Simulation summary

AuGaS2 (gold gallium sulfide) (No. 166) | PBEsol | heat capacity at constant pressure at 300 K: 90.68 J/(mol K) | entropy at 298.15 K: 137.80 J/(mol K) | long-wavelength refractive index (mean over directions): 3.081
Ca2OTe (No. 129) | PBEsol | heat capacity at constant pressure at 300 K: 91.88 J/(mol K) | entropy at 298.15 K: 123.96 J/(mol K) | long-wavelength refractive index (mean over directions): 2.434
rhombohedral SnTe | PBEsol | heat capacity at constant pressure at 300 K: 50.64 J/(mol K) | entropy at 298.15 K: 100.16 J/(mol K) [experiment: SnTe (Fm-3m): heat capacity = 51.5 J/(mol K) (298.15 K), standard entropy = 100 J/(mol K) (298.15 K)]
KLiTe (potassium lithium telluride) (No. 194) | PBEsol | heat capacity at constant pressure at 300 K: 71.76 J/(mol K) | entropy at 298.15 K: 118.11 J/(mol K) | long-wavelength refractive index (mean over directions): 2.121 | birefringence (extraordinary less ordinary index): -0.009
Sr2CaTe3 (strontium calcium telluride) (No. 164) | PBEsol | heat capacity at constant pressure at 300 K: 149.04 J/(mol K) | entropy at 298.15 K: 265.20 J/(mol K) | long-wavelength refractive index (mean over directions): 2.541 | birefringence (extraordinary less ordinary index): 0.002
Ga4S4TeSe (No. 44) | PET-OMAD-S (machine-learned potential) | heat capacity at constant pressure at 300 K: 229.3 J/(mol K) | entropy at 298.15 K: 337.0 J/(mol K)
Sr3S2Se (No. 164) | PBEsol | heat capacity at constant pressure at 300 K: 145.68 J/(mol K) | entropy at 298.15 K: 217.68 J/(mol K) | long-wavelength refractive index (mean over directions): 2.250 | birefringence (extraordinary less ordinary index): -0.004
rock-salt ScAs (No. 225) | PBEsol (remark: doubtful: differences from other cells or methods may come from unequal k-meshes, smearings or other settings) | heat capacity at constant pressure at 300 K: 46.94 J/(mol K) | entropy at 298.15 K: 58.56 J/(mol K)